DFT results

Task: estimate the DFT (PBEsol) result for Ti2Fe7 in Fmmm (remark: another spin order may be lower).
Answer: net magnetic moment 10.38 μB per formula unit

Task: estimate the HSEsol result for triclinic MgCdPtO4 in P1, No. 1.
Answer: net moment 0.00 μB/formula unit

Q: What does r2SCAN+U+rVV10 give for monoclinic TiICl2 in C2/m, No. 12 (remark: the magnetic order is undecided)?
A: The total magnetic moment per formula unit is 1.0 μB.

Task: estimate the HSEsol result for RbPaS3 in R-3.
Answer: net magnetic moment 0.00 μB/formula unit

Task: estimate the r2SCAN+rVV10 result for monoclinic barium orthotitanate in P21/c, No. 14.
Answer: net magnetic moment 0.00 μB/formula unit

Task: estimate the DFT (r2SCAN) result for CrMnO3 in Pna21 (remark: another spin order may be lower).
Answer: total magnetic moment 7.0 μB per formula unit

Q: What does DFT (r2SCAN) give for triclinic calcium metagermanate in P-1, No. 2?
A: The magnetic moment is 0.00 μB/formula unit.

Task: estimate the DFT (r2SCAN) result for orthorhombic CaNiCd2 in Cmcm, No. 63.
Answer: total magnetic moment 0.00 μB/formula unit

Task: estimate the DFT (PBE) result for monoclinic Na4WO5 in C2/m, No. 12.
Answer: magnetic moment 0.00 μB per formula unit

Q: What does hybrid DFT (HSE06) give for monoclinic Pb2Ti3O8 in C2/m, No. 12?
A: The total spin moment is 0.00 μB/formula unit.

Task: estimate the r2SCAN+rVV10 result for monoclinic palladium monocarbide in P21/m, No. 11 (remark: the magnetic order is undecided).
Answer: magnetic moment per formula unit 0.2 μB

Q: What does DFT (r2SCAN) give for monoclinic Na2Ca3PuO6 in C2/m, No. 12?
A: The net magnetic moment per formula unit is 0.00 μB.

Task: estimate the r2SCAN+rVV10 result for monoclinic AgAu6Zn2Al in P21, No. 4.
Answer: total magnetic moment 0.00 μB/formula unit

Q: What does r2SCAN+rVV10 give for monoclinic Cr2CClF in P2/m, No. 10?
A: The total magnetic moment is 0.00 μB per formula unit.

Task: estimate the DFT (LDA) result for rhombohedral potassium hexafluoroiridate(V) in R-3m, No. 166 (remark: another spin order may be lower).
Answer: total spin moment 2.0 μB per formula unit

Q: What does DFT (r2SCAN) give for hexagonal AlVN2 in P63/mmc, No. 194?
A: The magnetic moment per formula unit is 0.00 μB.